Simulation summary

Within HSE06 hybrid DFT, hexagonal CaInSn [P6₃/mmc] is found to have a formation energy of -0.41 eV per atom.